* TaRuRhAl (space group P4mm): DFT (PBE) electronic density of states near the Fermi level (within about 0.2 eV) 0.598 states/eV per atom, avg. Fermi velocity v$_F$ 4.322 10⁵ m/s
* tetragonal Nb2 Ta1 (space group I4/mmm): DFT (PBE) minimum optical phonon frequency ω$_{min}$ at the Γ point (imaginary modes negative) 148.2 cm^-1
* CoGeF8 (space group P-1): r²SCAN+U density 3.87 g/cm3, formation energy with respect to competing phases -1 meV atom⁻¹
* rhombohedral Be1 N2 S1 Y2 (space group R$\bar{3}$m): r2SCAN meta-GGA average volume per atom 17 Å³ per atom
* hexagonal Bi1 La2 Rh2 (space group P6$_3$/mmc): r2SCAN meta-GGA average volume per atom 28 Å³ per atom
* rock-salt LaAs (space group Fm$\bar{3}$m), biaxial ε$_∥$ = -3.6%, (001) plane: DFT (PBE) minimum optical phonon frequency ω$_{min}$ at the Γ point (imaginary modes negative) 84.78 cm^-1
* cubic Cu1 Na1 Te1 (space group F$\bar{4}$3m): HSE06 hybrid DFT calculated E$_{gap}$ 1.6 eV
* α-Zr$_2$N$_2$S, biaxial ε$_∥$ = +2%, (0001) plane: DFT (PBE) effective mass of electrons 0.46 m_e
* rhombohedral Cl6 Mn1 Re1 (space group R3): r²SCAN+U density 3.65 g/cm3, formation energy with respect to competing phases -34 meV atom⁻¹
* hexagonal Hg1 Xe3 (space group P6$_3$/mmc): r²SCAN+rVV10 E$_f$ 0.0 eV/atom
* tetragonal B1 Cl3 H4 Li4 (space group P$\bar{4}$): a learned potential, harmonic, on a structure that the potential relaxed and DFT didn't minimum optical mode frequency at Γ from a machine-learning force field (MLFF, imaginary modes negative) -202 cm^-1, maximum phonon frequency at Γ from a machine-learned interatomic potential (no NAC) 2492 cm^-1, lowest vibrational wavenumber among modes that double the unit cell (machine-learned force field, negative when imaginary) -198 cm^-1, imaginary soft-mode frequency from an ML potential (most negative value, 0 if none) -202 cm^-1, upper limit of the phonon spectrum predicted by an ML potential 2498 cm^-1
* hexagonal close-packed Re, biaxial ε$_∥$ = +2.4%, (0001) plane: PET-OMAD-S (machine-learned potential) strain energy 27.91 meV atom⁻¹, mean in-plane normal stress in the tension-positive convention 11.88 GPa